Calculated properties

We ran PBE on Ba₂ZrMnO₆ [#123] (remark: not the ground state) and found that its net magnetic moment is 3.0 μB/formula unit.
When beta-Li₃Sb is calculated with HSE06, the net magnetic moment is 0.00 μB/formula unit.